First-principles data

r2SCAN gives tetragonal gallium monoxide (P4$_1$2$_1$2, #92) a root-mean-square displacement of gallium along the c axis at 298 K of 0.071 Å, a root-mean-square displacement of gallium perpendicular to the c axis at 298 K of 0.086 Å, a root-mean-square displacement of oxygen along the c axis at 298 K of 0.082 Å and a root-mean-square displacement of oxygen perpendicular to the c axis at 298 K of 0.112 Å.